stannite CuZn2InS4 by HISS → computed band gap by HISS 2.58 eV, computed excess of the least direct gap over the band gap by HISS 0.00 eV
orthorhombic Y5In2Ga (#55) by r2SCAN → interband ε2 (3 eV) 11, interband ε2 (5 eV) 5.8